Simulation summary

cubic cobalt(II) oxide (space group No. 225) by r2SCAN+rVV10 -> unit cell volume (8 atoms) 74.96 Å³
Au2Sr2AsPO8 (space group No. 38) by PBEsol+D3(BJ) -> cell volume 399.4 Å³, number of formula units Z 2, volume per atom 14.26 Å³
Li2MgSi (space group F-43m) by DFT-HSE06 -> volume of the unit cell (Z = 4) 254.9 Å³, volume per atom 15.93 Å³
Cu5Ti3 (space group No. 65) by MACE-MPA-0 (machine-learned potential) -> unit-cell volume (Z = 2) 224.7 Å³
Ca4SnPbO8 (space group P2/m) by r2SCAN+rVV10 -> unit cell volume (14 atoms) 185.8 Å³
TaCrC2 (space group No. 123) by DFT-r2SCAN -> conventional cell volume 41.42 Å³, number of formula units Z 1
BaNb8O14 (space group Pbam) by DFT-r2SCAN -> cell volume V 574.5 Å³, number of formula units Z 2
Cs3BAs2 (space group Immm) by DFT-PBE -> unit cell volume (12 atoms) 502.6 Å³
TiMnCu4Zn2 (space group P4/mmm) by DFT-r2SCAN -> conventional cell volume 103.8 Å³, number of formula units Z 1, volume per atom 12.97 Å³
PbSnSeS (space group Pmm2) by DFT-r2SCAN -> conventional cell volume (Z = 2) 219.3 Å³
CuGeAsTe (space group R3m) by DFT-HSE06 -> unit cell volume (hexagonal axes) 295.3 Å³, number of formula units Z 3
Cr2NiCu (space group P4/mmm) by DFT (LDA) -> conventional cell volume 42.54 Å³, number of atoms in the cell 4
MoCu3 (space group P4/mmm) by DFT (LDA) -> unit cell volume 47.88 Å³, number of formula units Z 1
Sn3Zr3N8 (space group Imm2) by DFT-PBEsol -> cell volume (28 atoms) 375.2 Å³
ordered Mg0.4Cd0.6S (space group No. 166) by DFT-PBEsol -> unit cell volume (hexagonal axes) 563.9 Å³, number of atoms in the cell 30
WGeSiO6 (space group No. 3) by PET-MAD-S 1.6 (machine-learned potential) -> unit cell volume 140.3 Å³, number of formula units Z 1